AgSi2Bi2As [Cc]
functional: DFT (r2SCAN)
cell volume: 672.6 Å³
number of atoms in the cell: 24

Tl3MnBr5 [I4/mcm]
functional: r²SCAN+U+rVV10
volume of the unit cell (Z = 4): 1126 Å³

Heusler LiNi2Sn
functional: DFT (r2SCAN)
unit cell volume: 209.8 Å³
number of atoms in the cell: 16

Mg3ZnO4 [I-42m]
functional: DFT (LDA)
unit cell volume: 182.9 Å³
number of formula units Z: 2

Li3Ho5S8 [I4/mmm]
functional: DFT (r2SCAN)
volume of the conventional unit cell (Z = 2): 640.0 Å³

Li2TaNbO6 [R-3]
functional: DFT (r2SCAN)
unit cell volume (hexagonal axes): 317.5 Å³
number of formula units Z: 3

ordered Ba0.5Ca0.5Si2 [P6/mmm]
functional: DFT (PBEsol)
conventional cell volume: 263.6 Å³
number of atoms in the cell: 12

Ga3N2P [P3m1]
functional: r²SCAN+D3(BJ)-ATM
volume of the conventional unit cell (6 atoms): 83.68 Å³

La4VP2Se [P2/m]
functional: DFT (r2SCAN)
remark: not the ground state
volume of the unit cell: 231.2 Å³
number of formula units Z: 1
volume per atom: 28.90 Å³

LiNbCoAl [F-43m]
functional: hybrid DFT (HSE06)
unit cell volume (16 atoms): 203.4 Å³

Sc2AsPSe8 [C2]
functional: HSE06+D3(BJ)
unit cell volume: 577.7 Å³
number of atoms in the cell: 24
volume per atom: 24.07 Å³

Ta2Nb2AsN3 [C2]
functional: DFT (LDA)
conventional cell volume (16 atoms): 195.7 Å³

SrC3Br [P2_1/m]
functional: DFT (r2SCAN)
volume of the unit cell (20 atoms): 315.4 Å³

NiAs-type manganese antimonide
functional: DFT (PBE)
unit cell volume (4 atoms): 81.12 Å³

In2B3As3Sb2 [Imm2]
functional: DFT (r2SCAN)
volume of the unit cell (Z = 2): 418.2 Å³
volume per atom: 20.91 Å³

Mg2GdAu [I4/mmm]
functional: HSEsol
unit cell volume (Z = 2): 163.0 Å³

IrPtNi2Si4 [Pm]
functional: SevenNet-0 (machine-learned potential)
cell volume V (Z = 1): 108.9 Å³
volume per atom: 13.61 Å³

ZrCrTa2C4 [C2/m]
functional: hybrid DFT (HSE06)
unit cell volume (Z = 2): 178.5 Å³
volume per atom: 11.15 Å³

Cu4Al5 [P-1]
functional: DFT (PBEsol)
volume of the unit cell: 121.8 Å³
number of formula units Z: 1
volume per atom: 13.54 Å³

Na2Pd3Pt3GeSi3 [Cm]
functional: DFT (r2SCAN)
unit cell volume (24 atoms): 404.4 Å³

SrPb2SnO [P4/mmm]
functional: DFT (PBEsol)
volume of the unit cell: 124.8 Å³
number of formula units Z: 1

LaAg(CO3)2 [Pmc21]
functional: hybrid DFT (HSE06)
conventional cell volume (Z = 2): 271.0 Å³

ZrSi5N8 [F-43m]
functional: GFN1-xTB (tight binding)
volume of the conventional unit cell (56 atoms): 539.7 Å³

HfTa3C4 [Pm-3m]
functional: DFT (r2SCAN)
unit-cell volume (8 atoms): 91.12 Å³
volume per atom: 11.39 Å³

zinc molybdate [C2/c]
functional: DFT (LDA)
unit cell volume: 260.3 Å³
number of formula units Z: 4

LiAgNb2Te6 [C2/m]
functional: DFT (PBEsol)
cell volume V: 491.7 Å³
number of atoms in the cell: 20

KSbP2Se6 [P2_1]
functional: r²SCAN+rVV10
cell volume V: 549.0 Å³
number of formula units Z: 2

CuO [C2/c]
functional: DFT (r2SCAN)
cell volume V: 233.3 Å³
number of atoms in the cell: 24

Pt5Ag [P4/mmm]
functional: DFT (PBEsol)
volume of the unit cell: 91.57 Å³
number of atoms in the cell: 6

Zr2MoZn [P4/mmm]
functional: DFT (r2SCAN)
volume of the unit cell (Z = 1): 74.56 Å³
volume per atom: 18.64 Å³

ordered Ba0.5Ca0.5S [P6_3/mmc]
functional: DFT (r2SCAN)
volume of the conventional unit cell: 226.3 Å³
number of atoms in the cell: 8
volume per atom: 28.29 Å³

Na4TaN3 [Ibca]
functional: DFT (r2SCAN)
cell volume (64 atoms): 937.6 Å³
volume per atom: 14.65 Å³